InMn$_{2}$Hf$_{3}$ (Cmmm) by DFT-r2SCAN (remark: doubtful: a missing or small moment may come from starting with too little spin, or none) → wavenumber of the lowest-lying optical phonon at the Brillouin zone centre (negative if imaginary) 62.18 1/cm
Sn$_{4}$GaInK$_{2}$ (P2$_{1}$) by AMSET without the carriers' screening of phonons (r2SCAN's bands fitted to HSE06's, with spin-orbit coupling) → AMSET thermopower at n = 10¹⁹ cm⁻³ and T = 900 K -301 μV/K, 1/τ$_{POP}$ (electrons, pure crystal, 900 K) 15.6 per ps, ratio of POP to total scattering rate for electrons in the pristine crystal at T = 900 K 81 %, n-type electrical conductivity from AMSET at a carrier density of 10¹⁹ cm⁻³ and T = 900 K 623 S/cm
AlTaCu$_{2}$ (P4/nmm) by DFT-r2SCAN → theoretical band-gap energy 0.0 eV
CuSb$_{2}$F$_{8}$ (C2/m) by r2SCAN+U+rVV10 → largest sphere-integrated spin magnetic moment 0.78 μ_B
CdHPO3 (R-3) by DFT-r2SCAN → average QTAIM charge of Cd 1.44 e, average QTAIM charge of H -0.59 e, average QTAIM charge of P 3.67 e, average QTAIM charge of O -1.50 e
Pt$_{2}$HfNbSe$_{8}$ (C2/m) by rVV10 → wavenumber of the lowest-lying optical phonon at the Brillouin zone centre (negative if imaginary) 25.63 1/cm
lithium dysprosium tetraphosphate (LiDyP$_{4}$O$_{12}$) (C2/c), for T = 600 K by DFT-r2SCAN → cubic anharmonicity of the forces at classical thermal amplitudes as a percentage of the harmonic term 18, % of heat-carrying phonon scattering from 4ph processes 23, percentage of lattice thermal conductivity from wave-like tunnelling 32
junction between In$_{0.6875}$Ga$_{0.3125}$As$_{0.25}$P$_{0.75}$ and indium phosphide (substrate: InP(001)) by HSE06 + SOC → conduction band lineup (InP measured from In$_{0.6875}$Ga$_{0.3125}$As$_{0.25}$P$_{0.75}$) 0.053 eV, valence band lineup (In$_{0.6875}$Ga$_{0.3125}$As$_{0.25}$P$_{0.75}$ measured from InP) 0.199 eV, theoretical band gap of In$_{0.6875}$Ga$_{0.3125}$As$_{0.25}$P$_{0.75}$ 1.131 eV, theoretical band gap of InP 1.384 eV
YbLiFr$_{2}$I$_{6}$ (Fm-3m) by r2SCAN+rVV10 → average Bader volume of Fr 45.6 Å^3, average Bader volume of Li 4.1 Å^3, average Bader volume of Yb 15.9 Å^3, average Bader volume of I 50.9 Å^3
Pt$_{2}$Pd$_{5}$Ta (Pbam) by DFT-r2SCAN → Ta 5d partial density of states at the Fermi level per eV per Ta atom 0.50, Pd 4d partial density of states at the Fermi level per eV per Pd atom 0.53, Pt 5d partial density of states at the Fermi level per eV per Pt atom 0.67
Pd$_{2}$Ba$_{6}$I$_{3}$Br (C2/m) by r2SCAN+rVV10 → average QTAIM charge of Ba 1.22 e, average QTAIM charge of Pd -1.88 e, average QTAIM charge of I -0.88 e, average QTAIM charge of Br -0.90 e
Ni$_{7}$Mn (Fm-3m) by Meep, on r2SCAN → wire grid polarizer contrast ratio at 193 nm 10.2 dB, WGP transmission T (λ = 193 nm) 26 %
K2PrBr5 (Pnma) by r2SCAN+rVV10 → specific heat c$_{v}$ at 298 K 0.315 J/g·K
MoCs$_{2}$BrCl$_{6}$ (P-1) by r2SCAN+U+rVV10 shifted to the HSE06 gap → theoretical absorption threshold measured from the band-gap energy 0.03 eV, E$_{onset}$ (direct absorption, α = 10/μm) 1.31 eV, α$_{direct}$ at λ = 589 nm 8.8 per μm, ideal solar cell efficiency for a 0.5 μm thick absorber with direct absorption only 31.2 %
FrCs2TaO4 (francium cesium tantalum oxide) (I-42m) by PET-MAD-S 1.6 (machine-learned potential) → atomic volume 26 Å3/atom
α-calcium difluoride, vacancy-H pair (V$_{\mathrm{Ca}}$–H$_{\mathrm{i}}$) by DFT-HSE06 (remark: v_Ca–H_i(-3) may not be converged) → (3-/-) charge transition level above the VBM 7.51 eV, (3-/-) charge transition level below the CBM 1.94 eV
Zn$_{2}$Pd$_{9}$Ta (P4/mmm) by DFT-r2SCAN → resistivity × MFP, worst axis 22.0 ×10⁻¹⁶ Ω m²
Sr$_{4}$GeN$_{4}$ (P2$_{1}$/c) by DFT-r2SCAN → stiffness matrix element C$_{46}$ 13.5 GPa
ordered AlSb$_{0.75}$As$_{0.25}$ (I-42m), (102) surface by r2SCAN+rVV10 → surface ionization potential (IP) 5.2 eV
Pd$_{4}$RbS$_{2}$ (P4$_{2}$/mnm) by DFT-r2SCAN → bulk modulus B 77 GPa
chalcopyrite BeGeAs$_{2}$ by DFT-r2SCAN → strongest infrared line wavenumber 516 1/cm, intensity of the strongest infrared line 228 km/mol, combined IR intensity of all vibrational modes 616 km/mol, highest polar LO phonon frequency 546 1/cm
MgBaH$_{4}$ (Cmcm), electrons as charge carriers by r2SCAN + SOC → maximum PF/τ at room temperature 11 ×10¹⁰ W/(m K² s), maximum PF/τ at 600 K 31 ×10¹⁰ W/(m K² s), maximum PF/τ at 900 K 51 ×10¹⁰ W/(m K² s)
MgPd2Zn2 (P4/mbm) by DFT-r2SCAN → spectral reflectance R(λ) at 450 nm 55 %, spectral reflectance R(λ) at 550 nm 57 %, spectral reflectance R(λ) at 633 nm 60 %, spectral reflectance R(λ) at 650 nm 59 %
GdTeCl (P4/nmm) by r2SCAN+rVV10 → ΔE$_{hull}$ 0.0 meV atom⁻¹, crystal binding energy relative to isolated atoms 4.82 eV/atom, volumetric mass density 6.91 g/cm³, formation energy with SOC -2.108 eV/atom
thortveitite-type dimanganese diphosphate, substitutional Au on the Mn site, substituted fraction x = 1/8 by r2SCAN+rVV10 (remark: not the ground state) → substitution energy 5.4 eV
diindium monoxide (In$_{2}$O), 2D form by rev-vdW-DF2 → work function 4.4 eV
Ta$_{6}$ZrC$_{7}$ (C2/m), (001) plane strained biaxially by +3%, remaining dimensions unchanged by DFT-r2SCAN → theoretical band-gap energy 0.0 eV
MgLa$_{2}$SrN (P4/mmm) by r2SCAN+rVV10 → atomic volume 28 Å3/atom
Bi3In4S10 (P-1), O on S's site, site 2i at 0.38 0.38 0.48, in the growth that favours it most by r2SCAN with HSE06 band edges (remark: further charges may be stable) → formation energy at the VBM for charge state +2 1.01 eV, formation energy at the VBM for charge state +1 0.56 eV, formation energy at the VBM for charge state 0 0.68 eV, formation energy at the VBM for charge state -2 3.50 eV
ordered Hf$_{0.5}$Zr$_{0.5}$O$_{2}$ (Pc), Ga-Y pair (Ga$_{\mathrm{Hf}}$–Y$_{\mathrm{Hf}}$), chemically ordered alloy by DFT-HSE06 (remark: some electrons of Ga_Hf–Y_Hf(-4) may be the host's own; the host may rearrange around Ga_Hf–Y_Hf(-4)) → magnetic moment (q = -4) 0 μ_B
CdBiSe$_{2}$I (C2/m), holes in the valence band by HSE06 + SOC → 300 K Seebeck coefficient when doped to 1e+18 carriers per cubic centimeter 564 μV/K, 300 K Seebeck coefficient when doped to 1e+19 carriers per cubic centimeter 373 μV/K, 300 K Seebeck coefficient when doped to 1e+20 carriers per cubic centimeter 219 μV/K, 300 K Seebeck coefficient when doped to 1e+21 carriers per cubic centimeter 102 μV/K
clinopyroxene FeLiSi$_{2}$O$_{6}$ (C2/c), (001) surface, slab thickness = 9.9 Å by DFT-HSE06 (remark: not the ground state) → mean nearest-neighbour distance 1.664 Å, film thickness (nucleus to nucleus) 9.264 Å, shortest interatomic distance 1.559 Å